Calculated properties

Cu (P6/mmm) by PBEsol -> unit cell volume 34.67 Å³, number of atoms in the cell 3
Ag2Mo2O7 (P-1) by r²SCAN+D4 -> volume of the conventional unit cell 286.4 Å³, number of atoms in the cell 22
ScNiSi (Pnma) by r2SCAN -> cell volume 176.6 Å³, number of formula units Z 4
Ga₂Se₅ (I4/m) by PBEsol -> volume of the unit cell 334.4 Å³, number of formula units Z 2